Computed values

compound & case & functional & energy above the competing phase assemblage at the GGA-PBEsol level [meV atom⁻¹] \\
\hline
CsCl-type nickel monoaluminide & compare: mixture & PBEsol against the same mixture & -55 \\